Calculated properties

* tetragonal CuAg8 [I4/mmm, #139]: DFT-r2SCAN Re εr at 633 nm wavelength -16, absorptive part ε2 of the complex permittivity for 633 nm light 1.4
* CuS2F [C2221], at 300 K: r²SCAN+rVV10 frequency at 50% cumulative lattice thermal conductivity for 100 nm grains 78 cm-1, frequency at 90% cumulative lattice thermal conductivity for 100 nm grains 220 cm-1
* triclinic La5Mo2O12 [P1, #1], 600 K: r²SCAN+U lattice thermal conductivity κL in the a direction 2.2 W/m·K, b-direction phonon thermal conductivity kph 2.6 W/m·K, lattice thermal conductivity κl in the c direction 2.2 W/m·K
* tetragonal Ti5Ga2Al [I4/mmm, #139]: DFT-r2SCAN R at λ = 450 nm 49 %, R at λ = 550 nm 53 %, R at λ = 633 nm 53 %, R at λ = 650 nm 54 %
* monoclinic Cs5FeO4 [P21/c, #14]: r²SCAN+U+rVV10 volume per atom 25.3 Å³ per atom
* monoclinic K3Sm2AcTe6 [C2/m, #12]: r²SCAN+rVV10 electron density-of-states effective mass 1.2 m_e, effective conduction band density of states (300 K) 3.2e+19 cm^-3, energy of the next conduction band above the lowest one 0.26 eV, hole mass 0.66 m_e, density of states effective mass of holes 1.1 m_e, effective density of states at the valence band edge at 300 K 2.9e+19 cm^-3
* monoclinic Mg2Si2PSbAs2 [C2, #5]: DFT-PBEsol electron effective mass m* 0.26 m_e
* orthorhombic BaCu2O3 [Cmmm, #65], 600 K: DFT-r2SCAN median velocity of phonons carrying heat along the worst-conducting direction 1.8 km/s, median relaxation time of heat-carrying phonons along the lowest-κ direction 4.2 ps
* orthorhombic LaCuO3 [Ama2, #40]: DFT-r2SCAN distance between the nearest copper and oxygen atoms 1.81 Å, distance between the nearest lanthanum and oxygen atoms 2.45 Å
* orthorhombic TaAlB [Cmcm, #63]: DFT-r2SCAN formation enthalpy -0.55 eV per atom
* PrNbO4(22-1) [C2/c]/RbLuS2(0001) [R-3m] heterojunction: r²SCAN+rVV10 with HSE06 band edges (remark: 4f levels left out) valence band offset of PrNbO4 with respect to RbLuS2 -4.46 eV, conduction band offset of PrNbO4 with respect to RbLuS2 -2.45 eV
* orthorhombic Mg8PtSn2 [Immm, #71]: DFT-r2SCAN electric field gradient Vzz at Sn 2.28 ×10²¹ V/m², EFG asymmetry parameter η at the Sn site 0.70
* tetragonal Zr2NbFe5B2 [P4/mbm, #127]: DFT-r2SCAN small-sphere absorption in water over the 400–700 nm range 8.3 μm²/μm³, small-sphere absorption in water over the 700–1350 nm range 2.2 μm²/μm³
* tetragonal BiCuSnO2S [P4/nmm, #129]: rev-vdW-DF2 formation enthalpy -0.98 eV per atom
* monoclinic PbTi3O7 [P21/m, #11]: DFT-r2SCAN ε(0) 49.7
* orthorhombic ScSnCl5 [Immm, #71]: DFT-PBEsol calculated Eg (direct) 2.657 eV
* FeGaTeO6 [P-31c]: r²SCAN+U single-crystal elastic constant C11 353 GPa, single-crystal elastic constant C12 158 GPa, single-crystal elastic constant C13 116 GPa, single-crystal elastic constant C33 249 GPa, single-crystal elastic constant C44 102 GPa, single-crystal elastic constant C15 -3.2 GPa
* tetragonal TiNb3C2N2 [I4/mmm, #139], neutral Nb monovacancy (next to 4 C and 2 N), supercell size: 32 atoms, reference: pure elements: DFT-PBEsol energy of formation 3.88 eV
* Nb3AuZn [P213]: DFT-r2SCAN distance between the nearest gold and zinc atoms 2.61 Å, distance between the nearest niobium and zinc atoms 2.80 Å
* tetragonal La2Ag3ZnSn4 [P-4m2, #115]: DFT-r2SCAN volume per atom 24.4 Å³ per atom
* monoclinic YFeSi2 [P21/m, #11]: DFT-r2SCAN number of electrons in occupied 4d states per Y atom 2.3, band center ε_4d − EF of occupied Y states -2.83 eV, number of electrons in occupied 3d states per Fe atom 7.1, band center ε_3d − EF of occupied Fe states -1.79 eV, number of electrons in occupied 3p states per Si atom 2.9, band center ε_3p − EF of occupied Si states -3.68 eV
* tetragonal MgPt5Au2 [I4/mmm, #139]: DFT-r2SCAN single-crystal elastic constant C11 261 GPa, single-crystal elastic constant C12 181 GPa, single-crystal elastic constant C13 173 GPa, single-crystal elastic constant C33 253 GPa, single-crystal elastic constant C44 68.6 GPa, single-crystal elastic constant C66 64.4 GPa
* cubic tin disulfide [Fd-3m, #227]: PET-MAD-S 1.6 (machine-learned potential) volume per atom 23.6 Å³ per atom
* NbSnS2Se2 [P-3m1], neutral S interstitial, 24-atom cell: r²SCAN+D3(BJ) electronic density of states near the Fermi level (within about 0.4 eV) 0.237 states/eV per atom